Calculated properties

At the TM level, Al₃Au₄GaMg₄ (space group P-43m, cubic) shows a unit cell volume of 234.4 Å³ and a number of formula units Z of 1.

According to MACE-MPA-0 (machine-learned potential), ordered PbZr₀.₅Ti₀.₅O₃ (space group P4mm, tetragonal) has a volume of the conventional unit cell of 146.8 Å³ and a number of atoms in the cell of 10.

According to SCAN, Li₂SiZn (space group F-43m, cubic) has a unit cell volume of 215.5 Å³ and a number of atoms in the cell of 16.

At the revTPSS level, vulcanite CuTe (space group Pmmn) shows a volume of the unit cell (4 atoms) of 89.04 Å³.